DFT results

With hybrid DFT (HSE06), we obtain for ThMgNa2S4 (P2/m) a theoretical least direct gap of 3.17 eV, a theoretical band gap with spin-orbit coupling of 3.13 eV and a theoretical least direct gap with spin-orbit coupling of 3.16 eV.

Calculations on dwornikite (NiSO4·H2O) with r2SCAN+U yield a quadrupole coupling size (H) of 0.208 MHz, a highest NQR line (H) of 0.159 MHz, a field gradient Vzz (S) of -1.32 ×10²¹ V/m², a field gradient's asymmetry (S) of 0.93, a quadrupole coupling size (S) of 2.21 MHz and a highest NQR line (S) of 1.26 MHz.

With DFT (r2SCAN), we obtain for Ca5Ga2Al3Sn (P-6m2) an absorption of a small sphere in water (400 to 700 nm) of 15 μm²/μm³ and an absorption of a small sphere in water (700 to 1350 nm) of 4.4 μm²/μm³.

With r2SCAN+rVV10, we obtain for Na3YbCl6 (R3) a largest spin moment within a sphere of 0.89 μB.

Calculations on CsK2Mn(PO4)2 (C2/m) with r2SCAN+U yield a Curie Weiss temperature of -30 K.

With r2SCAN+rVV10, we obtain for CdDyCsTe3 (Cmcm) an electron density of states mass of 0.84 m_e, an effective density of conduction states at 300 K of 1.9e+19 per cm³, a distance to the next conduction band of 0.17 eV, a hole mass of 0.49 m_e, a hole density of states mass of 0.73 m_e and an effective density of valence states at 300 K of 1.6e+19 per cm³.

Calculations on NiLuO3 (Pnma) with Meep, on r2SCAN with the gap of HSE06 yield a wire-grid extinction ratio at 365 nm of 12.4 dB and a wire-grid transmittance at 365 nm of 62 %.

Experimentally, TiCoO3 (R-3) has a density of 5 g/cm³. Calculations on ilmenite TiCoO3 with hybrid DFT (HSE06) yield a theoretical least direct gap of 3.77 eV, a density of 5.01 g/cm³ and an energy above competing phases of 11 meV/atom.

Calculations on CdK2P2O7 (C2/c) with DFT (r2SCAN) yield a bulk modulus of 60 GPa.

With r2SCAN with spin–orbit coupling, we obtain for p-type carriers in tetragonal Na3PS4 (P-421c) a Seebeck coefficient at 600 K (doping 1e+18 per cm³) of 711 μV/K, a Seebeck coefficient at 600 K (doping 1e+19 per cm³) of 513 μV/K, a Seebeck coefficient at 600 K (doping 1e+20 per cm³) of 318 μV/K and a Seebeck coefficient at 600 K (doping 1e+21 per cm³) of 142 μV/K.

Calculations on orthorhombic NiMo2B2 with DFT (r2SCAN) yield a bulk modulus of 315 GPa.

With DFT (r2SCAN), we obtain for Cu5Si2 (Cmcm) a permittivity at 633 nm (ε1) of -15 and a permittivity at 633 nm (ε2) of 4.9.

Calculations on ordered In0.25Ga0.25Al0.5N (P-42m) with DFT (r2SCAN) yield a volume of 12 Å³/atom.

With DFT (r2SCAN), we obtain for ZnPd4Ni2 (C2/m) a plasma frequency of 4.47 eV, a rms Fermi velocity of 3.57 ×10⁵ m/s, a resistivity times mean free path of 12.0 ×10⁻¹⁶ Ω m², a lowest plasma frequency of 4.22 eV, a highest plasma frequency of 4.90 eV and a resistivity times mean free path along best axis of 10.7 ×10⁻¹⁶ Ω m².

Calculations on tin-119 Mössbauer spectra of SnGa3Co4 (R-3m) with DFT (r2SCAN) yield an isomer shift against CaSnO3 or SnO2 (Sn) of 1.22 mm/s, a quadrupole splitting (Sn) of -0.09 mm/s, a field gradient Vzz (Sn) of 1.07 ×10²¹ V/m² and a field gradient's asymmetry (Sn) of 0.00.

With HSE06 with spin-orbit coupling, we obtain for ordered In0.3Al0.7Sb (C222) a theoretical band gap of 1.4 eV.

With r2SCAN+rVV10, we obtain for ordered Hg0.5Cd0.25Zn0.25S (I-4) a bulk modulus of 67 GPa.

With r2SCAN+rVV10, we obtain for C6H18FeHgN4S5Sb2 (P-1) a mean Bader charge (N) of -1.16 e, a mean Bader charge (H) of 0.16 e, a mean Bader charge (Hg) of 0.54 e, a mean Bader charge (Fe) of 1.28 e, a mean Bader charge (Sb) of 1.17 e and a mean Bader charge (C) of 0.32 e.

With DFT (r2SCAN), we obtain for SrGeO3 (P212121) (for T = 300 K) a median free path (heat carriers) of 11 nm, a median speed (heat carriers) of 2.3 km/s and a median lifetime (heat carriers) of 4.3 ps.

With r2SCAN+U, we obtain for FeMg3O4 (I4/mcm) a largest atomic moment of 3.37 μB, a magnetisation of 0.00 T and a lead of parallel spins over the best other order of -75.2 meV per magnetic atom.

Calculations on WONH (P3m1) with r2SCAN+rVV10 yield a formation energy of -1.2 eV/atom.

With vdW-DF2, we obtain for TiPt5Ge3 (Amm2) a theoretical band gap of 0.0 eV.

Calculations on electrons in Te2Se (R3m) with r2SCAN with spin–orbit coupling (remark: The undoped crystal's own electrons and holes change the coefficient by 10 μV/K or more up to 10¹⁹ per cm³ at 600 K and up to 10²⁰ at 900 K, and the second set's often at heavier doping and lower temperature too. Those values hang on the gap, and on giving electrons and holes the same relaxation time. r2SCAN usually makes a gap too narrow. HSE06 gives these bands a gap of 0.41 eV) yield a highest power factor over relaxation time (300 K) of 12 ×10¹⁰ W/(m K² s), a highest power factor over relaxation time (600 K) of 31 ×10¹⁰ W/(m K² s) and a highest power factor over relaxation time (900 K) of 48 ×10¹⁰ W/(m K² s).

With r2SCAN+rVV10 with HSE06 band edges, we obtain for the tetragonal CuGaTe2 (110)/tetragonal CdSnAs2 (110) interface (remark: not checked against measurements) a valence offset (film less substrate) of 0.10 eV and a conduction offset (film less substrate) of 1.11 eV.

Calculations on CeLiNa2Br6 (P21/c) with r2SCAN+U yield an energy above hull of 34 meV/atom and a density of 3.82 g/cm³.

With hybrid DFT (HSE06), we obtain for a neutral nitrogen vacancy (V_N) (next to 2 Hf and 3 Zr) in Zr3Hf4N8 (C2/m) (30-atom simulation cell) a density of states within about 0.4 eV of the Fermi level of 0.189 states/eV per atom.

With r2SCAN with HSE06 band edges, we obtain for a nitrogen-for-sulfur substitution (N_S) in zinc-blende CdS a zero phonon line (electron capture at charge 0) of 1.44 eV, a relaxation energy (electron capture at charge 0) of 0.40 eV, a mean phonon energy (electron capture at charge 0) of 27 meV, a lower bound on the Huang Rhys factor (electron capture at charge 0) of 14.7, a classical barrier to nonradiative capture (electron capture at charge 0) of 0.67 eV and an emission peak if radiative (electron capture at charge 0) of 1.04 eV.

With r2SCAN+rVV10, we obtain for Zn0.3Ga0.29In0.22Zr0.19O1.445 glass (remark: a learned potential made the glass) a density of 5.64 g/cm³.

With r2SCAN+rVV10, we obtain for TaZr2Se6 (C2/m) an elastic constant (C11) of 43.6 GPa, an elastic constant (C12) of 17.8 GPa, an elastic constant (C13) of 39.3 GPa, an elastic constant (C22) of 124 GPa, an elastic constant (C23) of 18.7 GPa and an elastic constant (C33) of 62.1 GPa.

With DFT (PBEsol), we obtain for SnPt3S4Se4 (P3m1) (at 2 GPa) a density of states within about 0.4 eV of the Fermi level of 0.190 states/eV per atom.

Calculations on La3Au3Bi4 (I-43d) with r2SCAN+rVV10 yield a rms displacement along one axis at 0 K (La) of 0.037 Å, a rms displacement along one axis at 0 K (Au) of 0.037 Å and a rms displacement along one axis at 0 K (Bi) of 0.033 Å.

Calculations on a CuBS2(001) slab (P21) (CuS termination above B) with DFT (r2SCAN) yield an outer atoms move out from slab middle (Cu) of -0.31 Å and an outer atoms move out from slab middle (S) of 0.11 Å.